Calculated properties

AgCuS (space group Cmcm, orthorhombic), valence-band holes; r2SCAN with spin–orbit coupling (remark: The undoped crystal's own electrons and holes change the coefficient by 10 μV/K or more up to 10¹⁹ per cm³ at 600 K and up to 10²⁰ at 900 K, and the second set's often at heavier doping and lower temperature too. Those values, of which some even have their sign reversed, hang on the gap, and on giving electrons and holes the same relaxation time. r2SCAN usually makes a gap too narrow. HSE06 gives these bands a gap of 1.04 eV); S at carrier concentration 1e+19 cm⁻³ and T = 600 K: 337 μV/K; S at carrier concentration 1e+20 cm⁻³ and T = 600 K: 183 μV/K; S at carrier concentration 1e+21 cm⁻³ and T = 600 K: 88 μV/K
beta-Si3N4, B_{Si}-Hf_{Si}; PBE0 (remark: some electrons of B_Si–Hf_Si(-2) may be the host's own; some electrons of B_Si–Hf_Si(-3) may be the host's own); E(−3/−2) - E_VBM: 5.84 eV
AgSb2Se4 (space group C2/m, monoclinic); r2SCAN+rVV10; interband contribution to ε_2 at 3 eV: 23; interband contribution to ε_2 at 5 eV: 7.7
delta3-MoN(30-31) slab; r2SCAN; E_surf: 2.5 J/m^2
Sr3OsN3 (space group P6_3/m, hexagonal); r2SCAN; magnitude of C_Q(N): 0.428 MHz; maximum nitrogen nuclear quadrupole resonance (NQR) frequency: 0.334 MHz
Mg4CdS5(310) slab (space group I4/m, tetragonal), against: water; band alignment (HSE06, as a correction to r2SCAN+rVV10); HER driving force of conduction-band electrons at pH 7 from HSE06: 1.33 eV; E(O₂/H₂O) − E_V (HSE06, pH 7): 0.53 eV; lower of the HER and OER driving forces at pH 7 for the most stable facet (HSE06): 0.53 eV
Zr3Ag2 (space group I4/mmm, tetragonal); r2SCAN; Re ε_r at 633 nm wavelength: 1.1; imaginary part of the dielectric function at 633 nm: 22
Li6CrF12 (space group R-3, rhombohedral); r2SCAN; convex hull distance ΔE_hull: 68 meV/atom; cohesive energy E_c: 3.96 eV atom⁻¹; crystal density: 2.83 g cm⁻³
CaMnOSe (space group Cmc21); r2SCAN and HSE06; frequency of the most intense IR-active phonon: 329 cm-1; integrated IR intensity (strongest peak): 372 km/mol; total infrared intensity: 1811 km/mol; highest polar longitudinal optical phonon frequency: 570 cm-1
Pd9AgZn2 (space group P4/mmm, tetragonal); r2SCAN; ω_p: 4.98 eV; r.m.s. Fermi speed: 3.77 ×10⁵ m/s; electrical resistivity times electron MFP: 9.52 ×10⁻¹⁶ Ω m²; smallest principal plasma frequency: 4.74 eV; largest principal plasma frequency: 5.09 eV; ρ_0λ along the best axis: 9.15 ×10⁻¹⁶ Ω m²
HfZrSbAs (space group P-3m1); r2SCAN; principal component of the electric field gradient at the hafnium site: -6.80 ×10²¹ V/m²; EFG asymmetry (Hf): 0.00; magnitude of C_Q(Hf): 554 MHz; maximum hafnium nuclear quadrupole resonance (NQR) frequency: 119 MHz; principal component of the electric field gradient at the zirconium site: -2.06 ×10²¹ V/m²; EFG asymmetry (Zr): 0.00
normal spinel MgAl2O4, valence-band holes; HSE06 with spin–orbit coupling; S at carrier concentration 1e+18 cm⁻³ and T = 300 K: 812 μV/K; S at carrier concentration 1e+19 cm⁻³ and T = 300 K: 613 μV/K; S at carrier concentration 1e+20 cm⁻³ and T = 300 K: 415 μV/K; S at carrier concentration 1e+21 cm⁻³ and T = 300 K: 219 μV/K